First-principles data

Crystal	Symmetry	Method	Magnetic moment [μB/atom]
Mn2Rh5GeB2	P4/mbm, no. 127	DFT-r2SCAN	0.0